According to DFT-PBE, Zr3TaSe6 [P6322] has a formation enthalpy of -1.21 eV per atom.
According to DFT-PBE, w-BN [P63mc] has a harmonic mean of the directional hole effective masses of 0.694 mₑ.
At the DFT-HSE06 level, KZnSb [P63/mmc] shows a theoretical direct band gap of 1.42 eV.
According to vdW-DF, Ru2TiLu [#225] (remark: doubtful: it includes the strain energy of another functional's geometry) has a formation enthalpy of -0.51 eV per atom.